With r2SCAN+rVV10, we obtain for the 121Sb Mössbauer resonance in Sb3SeCl7 (space group Cm) a ⟨δ⟩ relative to InSb of -7.76 mm/s. Calculations on CrMn2Tl3F9 (space group C2/m) with HSE yield a largest sphere-integrated Mn moment magnitude of 4.23 μ_B and a largest sphere-integrated Cr moment magnitude of 3.16 μ_B.